monoclinic NbZrO4F in Cc
functional: HSEsol
calculated direct band gap: 4.78 eV
calculated energy gap including spin-orbit interaction: 4.64 eV
density: 5.09 g/cm3
E_hull (compound itself excluded from the hull): 46 meV/atom

cubic AlV2Nb in Fm-3m
functional: HSE
calculated direct band gap: 1.33 eV

VOF3 in Pm
functional: r2SCAN+rVV10
calculated direct band gap: 3.24 eV

tetragonal V3Rb4F10 in I4/mmm
functional: HSE
calculated direct band gap: 3.62 eV